Computed values

According to DFT-LDA, Mn₆CN₂ in P-31m, #162 (remark: doubtful: it relaxed to a cell whose proportions differ from the given one's by over 8%) has a total magnetic moment per formula unit of 0.00 μB. At the r2SCAN+rVV10 level, Sc₅W₂C₇ in Cmmm, #65 shows a total magnetic moment of 0.00 μB/formula unit. At the r²SCAN level, Cs2ZrSb2 in Ibam shows a total magnetic moment of 0.00 μB/formula unit. According to r²SCAN, Mn₄Co₂ZnGa in C2, #5 has a net magnetic moment of 0.00 μB per formula unit.